First-principles data

At the DFT-PBEsol level, NiCuIn4 [P4/mmm] shows a unit cell volume (Z = 1) of 118.2 Å³.

According to PET-OMat-S (machine-learned potential), InY3N4 [I4/mmm] has a unit cell volume (Z = 2) of 230.7 Å³.

According to r2SCAN+rVV10, VLaGe3 [P63/mmc] has a unit cell volume (Z = 2) of 194.8 Å³.

At the DFT-r2SCAN level, SnAg2F6 [P-31m] shows a unit cell volume (Z = 1) of 138.2 Å³.

According to r2SCAN+rVV10, CoNiS2 [P-4m2] (remark: not the ground state) has a unit cell volume of 64.57 Å³ and a number of atoms in the cell of 4.

According to DFT-r2SCAN, Lu3InC [Pm-3m] has a unit cell volume of 107.5 Å³, a number of atoms in the cell of 5 and a volume per atom of 21.50 Å³.

According to DFT-PBE, zinc-blende AlN has a unit cell volume (8 atoms) of 85.56 Å³ and a volume per atom of 10.70 Å³.

At the rev-vdW-DF2 level, Ge2InGaTe5 [R3m] shows a unit cell volume (hexagonal axes, 27 atoms) of 767.0 Å³ and a volume per atom of 28.41 Å³.

At the r2SCAN+rVV10 level, C14H13N4O6V [P-1] shows a unit cell volume (76 atoms) of 726.6 Å³.

At the DFT-r2SCAN level, Pd3NbTe [Amm2] shows a unit cell volume of 389.0 Å³, a number of formula units Z of 4 and a volume per atom of 19.45 Å³.

According to DFT-PBEsol, rock-salt CsF has a unit cell volume (Z = 4) of 211.4 Å³.

At the DFT (LDA) level, AgIrSc2 [Fm-3m] shows a unit cell volume (Z = 4) of 271.7 Å³.

At the TM level, CuNiLaSi2 [I-4m2] shows a unit cell volume of 162.0 Å³ and a number of formula units Z of 2.

At the HSE06+D3(BJ) level, Na2PtI6 [R-3] shows a unit cell volume (hexagonal axes) of 879.3 Å³ and a number of atoms in the cell of 27.

At the AM05 level, Cd2SrSb2 [P-3m1] shows a unit cell volume of 150.2 Å³, a number of atoms in the cell of 5 and a volume per atom of 30.05 Å³.

According to DFT (LDA), RhVNb2 [P4/mmm] has a unit cell volume of 60.57 Å³ and a number of atoms in the cell of 4.

According to PET-OMAD-S (machine-learned potential), ZnO [I4/m] has a unit cell volume of 224.5 Å³ and a number of atoms in the cell of 16.

According to PET-OMAD-S (machine-learned potential), SnHfPd6 [Fm-3m] has a unit cell volume of 495.8 Å³, a number of formula units Z of 4 and a volume per atom of 15.49 Å³.

At the HSE06+D3 level, YIrW3Se12 [P312] shows a unit cell volume (Z = 1) of 623.0 Å³ and a volume per atom of 36.65 Å³.

According to BLYP, rock-salt LaAs [Fm-3m] has a unit cell volume of 250.6 Å³, a number of atoms in the cell of 8 and a volume per atom of 31.33 Å³.

According to DFT-HSE06, Au4ScY [C2/m] has a unit cell volume of 235.6 Å³ and a number of formula units Z of 2.

According to DFT-r2SCAN, GaZn3Pt6 [P21/m] has a unit cell volume of 291.8 Å³ and a number of formula units Z of 2.

According to BEEF-vdW, NbCrN [P4/nmm] has a unit cell volume of 67.60 Å³ and a number of atoms in the cell of 6.

At the PET-OMAD-S (machine-learned potential) level, antiperovskite AlSc3C shows a unit cell volume (5 atoms) of 89.14 Å³.

According to r2SCAN+rVV10, TaHgCuTe4 [I-4] has a unit cell volume (Z = 2) of 444.5 Å³.

According to DFT-r2SCAN, AlZrSi [Cmcm] has a unit cell volume (12 atoms) of 210.5 Å³.

According to DFT-PBEsol, AlMn2Y2Sb [Amm2] has a unit cell volume (12 atoms) of 244.1 Å³ and a volume per atom of 20.34 Å³.

At the MACE-MPA-0 (machine-learned potential) level, FeSbO4 [Cmmm] shows a unit cell volume (Z = 2) of 139.2 Å³.

According to MACE-MPA-0 (machine-learned potential), AlCdSbO [Cm] has a unit cell volume (Z = 2) of 184.1 Å³.

According to DFT-r2SCAN, ordered InP0.4As0.4Sb0.2 [R3m] has a unit cell volume (hexagonal axes) of 858.8 Å³ and a number of atoms in the cell of 30.

At the DFT-PBE level, Heusler FeCo2Si shows a unit cell volume of 177.5 Å³, a number of atoms in the cell of 16 and a volume per atom of 11.09 Å³.

At the DFT-r2SCAN level, Ga2InAuBa [Imm2] shows a unit cell volume of 243.4 Å³ and a number of atoms in the cell of 10.